We ran G₀W₀@r2SCAN+U on Mo2Cr3O12 (Cm) (start: r²SCAN+U) and found that its splitting between majority- and minority-spin CBMs (r²SCAN+U+G0W0) is 0.23 eV and its energy separation between the spin-up and spin-down VBMs in one-shot GW starting from r2SCAN+U is 1.54 eV.